Simulation summary

Calculations on BaPbO2 (#26) with SevenNet-l3i5+D3(BJ) (machine-learned potential) yield a unit cell volume (Z = 2) of 161.5 Å³.
Calculations on TaNbO5 (#10) with PBEsol yield a unit cell volume (14 atoms) of 171.8 Å³ and a volume per atom of 12.27 Å³.
With HSE06, we obtain for Nb2PtNi (#123) a unit cell volume of 59.99 Å³, a number of atoms in the cell of 4 and a volume per atom of 15.00 Å³.
Calculations on SnGeS2 (P21) with r²SCAN+rVV10 yield a unit cell volume (8 atoms) of 196.7 Å³ and a volume per atom of 24.59 Å³.
With rVV10, we obtain for CdNSe3 (R-3) a unit cell volume (hexagonal axes, 30 atoms) of 660.5 Å³ and a volume per atom of 22.02 Å³.
With r2SCAN, we obtain for Y2Ir2Si (#15) a unit cell volume (Z = 4) of 394.4 Å³ and a volume per atom of 19.72 Å³.
With r²SCAN+U, we obtain for RbMnF4 (P21/c) a unit cell volume (Z = 4) of 368.2 Å³.
With r2SCAN, we obtain for BaAg2GeS4 (#121) a unit cell volume (16 atoms) of 379.5 Å³.